Calculated properties

According to vdW-DF3-opt2, BaCrO₄ (barium chromate) [Pnma] has a cell volume V (Z = 4) of 364.3 Å³ and a volume per atom of 15.18 Å³.

According to GGA-PBEsol, Ti₄WC₂N₃ [R3m] has a cell volume V (hexagonal axes) of 290.4 Å³ and a number of atoms in the cell of 30.

According to HSE06, HfTiZn₂ [P4mm] has a cell volume V of 68.57 Å³ and a number of formula units Z of 1.

At the r²SCAN+U level, Ni8MnRh15O32 [P1] shows a cell volume V of 614.3 Å³ and a number of atoms in the cell of 56.

According to HSEsol, Al₅P₂As₂Bi [R3m] has a cell volume V (hexagonal axes, 30 atoms) of 692.3 Å³ and a volume per atom of 23.08 Å³.

According to PET-OMat-S (machine-learned potential), HfZr3Mo2Si4 [Amm2] has a cell volume V (20 atoms) of 341.3 Å³.

According to r²SCAN+rVV10, TiTaSe₄ [P3̄m1] has a cell volume V of 132.7 Å³, a number of atoms in the cell of 6 and a volume per atom of 22.11 Å³.

At the GGA-PBEsol level, CoAu₅ [C2/m] shows a cell volume V of 192.3 Å³ and a number of atoms in the cell of 12.

At the r²SCAN level, Li₂Ba₃Fe₄As₆ [Immm] shows a cell volume V of 662.1 Å³, a number of formula units Z of 2 and a volume per atom of 22.07 Å³.

According to rev-vdW-DF2, MgZrAu [P4/nmm] has a cell volume V of 121.6 Å³ and a number of formula units Z of 2.

According to PBE+U, SrCrO₄ (strontium chromate) [P2₁/c] has a cell volume V of 358.6 Å³, a number of formula units Z of 4 and a volume per atom of 14.94 Å³.

At the r²SCAN+rVV10 level, Ba₃TaAs₃O [Pnma] shows a cell volume V (Z = 4) of 1012 Å³.

At the GGA-PBE level, LaTaO₄ (lanthanum tantalate) [C2/c] shows a cell volume V of 338.4 Å³ and a number of atoms in the cell of 24.

According to GGA-PBE, kotulskite (PdTe) [P63/mmc] has a cell volume V of 88.28 Å³ and a number of formula units Z of 2.

According to r²SCAN, LiInSnF₆ [P3̄1c] has a cell volume V of 257.6 Å³ and a number of atoms in the cell of 18.

According to PET-OMat-S (machine-learned potential), hexagonal PrH₃O₃ has a cell volume V of 140.4 Å³ and a number of formula units Z of 2.

According to r²SCAN, Na₄Bi₂HgO₈ [P2] has a cell volume V of 213.3 Å³, a number of formula units Z of 1 and a volume per atom of 14.22 Å³.

According to r²SCAN, Zn3BeSe4 [P-43m] has a cell volume V of 170.1 Å³ and a number of formula units Z of 1.

According to BEEF-vdW, scheelite-type calcium tungsten oxide has a cell volume V of 331.4 Å³ and a number of formula units Z of 4.

According to HSE06, Ga₃AlNSbAs₂ [Pm] has a cell volume V of 164.6 Å³ and a number of atoms in the cell of 8.

At the MACE-MPA-0 (machine-learned potential) level, MgScAuCu [F-43m] shows a cell volume V (Z = 4) of 284.1 Å³.

According to PET-OMat-S (machine-learned potential), InGaAlP3 [P3m1] has a cell volume V (Z = 1) of 135.9 Å³ and a volume per atom of 22.64 Å³.

At the MACE-MPA-0 (a learned potential that was trained on PBE), at its own relaxed structure and not DFT's level, MoBr3 [Pmmn] (remark: in space group P6_3/mcm) shows a cell volume V of 516.0 Å³ and a number of formula units Z of 4.

According to HSE06, In3AlAs4 [I-42m] has a cell volume V of 431.0 Å³, a number of formula units Z of 2 and a volume per atom of 26.93 Å³.